Calculated properties

r2SCAN+rVV10 predicts that Bi5In4 in #12 has a C44 of 12.4 GPa, a C55 of 22.6 GPa, a C66 of 36.6 GPa, a C15 of 6.5 GPa, a C25 of 15.9 GPa and a C35 of -24.6 GPa.